Simulation summary

Formula; Symmetry; Functional; Result
Zn3Mn3O8; C2/m, #12; r2SCAN+U; "effective electron mass in the b direction 0.88 m_0; conduction-band effective mass at 6° from the c axis 0.89 m_0; effective mass of conduction electrons along a direction inclined 6° to the reciprocal lattice vector a* 1.1 m_0"
K3LaBi2O6; P-3m1, #164; r2SCAN; "effective mass of electrons in the (001) plane 0.83 m_0; electron effective mass along the c axis 1.6 m_0"
FrAg3O2; P-3m1; r2SCAN+rVV10; "effective mass of electrons in the (001) plane 0.89 m_0; electron effective mass along the c axis 2.3 m_0"
CsYO2; P63/mmc, #194; r2SCAN; "effective mass of electrons in the (001) plane 0.41 m_0; electron effective mass along the c axis 0.78 m_0"
Na2Ni(SeO4)2·2H2O; P-1, #2; r2SCAN+U; "electron mass 8° off the a-axis 0.54 m_0; effective mass of electrons (8° from the normal to the a–c plane) 0.58 m_0; conduction-band effective mass at 11° from the c axis 0.62 m_0"
KScTeSe; R3m, #160; r2SCAN+rVV10; "effective mass of electrons in the (001) plane 0.59 m_0; electron effective mass along the c axis 1.2 m_0"
K3Na2SnAs3; Cmce, #64; r2SCAN+rVV10; "me* along a 0.18 m_0; effective electron mass in the b direction 0.20 m_0; electron effective mass along the c axis 0.22 m_0"
Cu2Br3Cl; C2/m; r2SCAN+rVV10; effective electron mass in the b direction 0.78 m_0
MnAl2I6Br2; C2/m, #12; r2SCAN+U+rVV10; "effective mass of conduction electrons along a direction inclined 19° to the reciprocal lattice vector a* 1.8 m_0; conduction-band effective mass at 19° from the c axis 2.8 m_0; effective electron mass in the b direction 3.3 m_0"
Fe2AlO4; P4122, #91; r2SCAN+U; "effective mass of electrons in the (001) plane 19 m_0; electron effective mass along the c axis 4.7 m_0"
Tl3Cd2I7; Pbam, #55; r2SCAN+rVV10; "electron effective mass along the c axis 0.25 m_0; effective electron mass in the b direction 0.32 m_0; me* along a 0.34 m_0"
Rb2CoH5; P4/mmm, #123; r2SCAN; electron effective mass along the c axis 0.28 m_0
Ca2BN2F; Pnma, #62; r2SCAN; "electron effective mass along the c axis 0.65 m_0; me* along a 0.85 m_0; effective electron mass in the b direction 0.90 m_0"
C17H14Cl2N2O2; P-1; r2SCAN+rVV10; "electron effective mass at 5° from [10−1] 1.4 m_0; electron mass 23° off the a-axis 4.1 m_0; effective mass of electrons (3° from the normal to the a–c plane) 46 m_0"
Pu2OSeBr2; Pmc21; r2SCAN+rVV10; "me* along a 8.6 m_0; electron effective mass along the c axis 20 m_0"
Sr3In2O6; I4/mmm, #139; r2SCAN; "effective mass of electrons in the (001) plane 0.29 m_0; electron effective mass along the c axis 0.67 m_0"
Pu2BrCl8; P-1, #2; r2SCAN+rVV10; "effective electron mass in the b direction 5.7 m_0; effective mass of conduction electrons along a direction inclined 8° to the reciprocal lattice vector a* 49 m_0"
Cs6PbBr8; R-3, #148; r2SCAN+rVV10; "effective mass of electrons in the (001) plane 2.8 m_0; electron effective mass along the c axis 6.5 m_0"
NaYSiS4; P21/m, #11; r2SCAN; "effective electron mass in the b direction 0.67 m_0; electron mass 6° off the a-axis 0.85 m_0; electron effective mass at 6° from c* 7.8 m_0"
LiNiPO4; Cmcm; r2SCAN+U; "me* along a 1.8 m_0; electron effective mass along the c axis 4.8 m_0"
SrCaLaBiO6; Pc, #7; r2SCAN; "effective electron mass in the b direction 0.83 m_0; electron mass 6° off the a-axis 1.1 m_0; electron effective mass at 6° from c* 1.1 m_0"
YAgSeS; P21, #4; r2SCAN; "electron mass 16° off the a-axis 0.39 m_0; me* perpendicular to that axis 0.55 m_0"
ordered Ba0.5Sr0.5H2; P4/mmm, #123; r2SCAN; "effective mass of electrons in the (001) plane 0.46 m_0; electron effective mass along the c axis 0.92 m_0"
NaBS4O14; P21/c; r2SCAN; "conduction-band effective mass at 7° from the c axis 0.72 m_0; effective electron mass in the b direction 0.86 m_0; effective mass of conduction electrons along a direction inclined 7° to the reciprocal lattice vector a* 0.89 m_0"
K3Li2PtF9; P-3m1, #164; r2SCAN; "effective mass of electrons in the (001) plane 2.9 m_0; electron effective mass along the c axis 21 m_0"
C20H13IO2S; P-1; r2SCAN+rVV10; "electron effective mass at 11° from the b axis 2.0 m_0; electron effective mass at 24° from [10−1] 6.4 m_0; electron effective mass at 18° from c* 12 m_0"
C12H12ClNO5; P21; r2SCAN+rVV10; "me* along a 4.2 m_0; effective electron mass in the b direction 4.4 m_0; me* (⊥ ab) 9.7 m_0"
NiCO4; P21, #4; r2SCAN+U; me* along a 3.0 m_0
NaTlCd2O4; I4/mmm, #139; r2SCAN; "effective mass of electrons in the (001) plane 0.22 m_0; electron effective mass along the c axis 0.17 m_0"
RbLaF4; P4/mmm, #123; r2SCAN; "effective mass of electrons in the (001) plane 6.5 m_0; electron effective mass along the c axis 8.0 m_0"
Na3DyBi2S6; C2/m; r2SCAN; "effective electron mass in the b direction 0.41 m_0; me* along a 0.41 m_0; me* (⊥ ab) 24 m_0"
Tl3CdMn2F9; P-3m1, #164; r2SCAN+U; "effective mass of electrons in the (001) plane 0.57 m_0; electron effective mass along the c axis 0.54 m_0"